DFT (r2SCAN) run on LiAc3Ru2O9 (P-3m1, #164) finished: magnetisation μ0M = 0.25 T, spin polarization at EF = -100 %
DFT (r2SCAN) run on NaMgHSe (R-3m, #166) finished: formation energy relative to the convex hull = 29 meV per atom, cohesive energy per atom = 2.84 eV/atom, D_calc = 2.56 g/cm³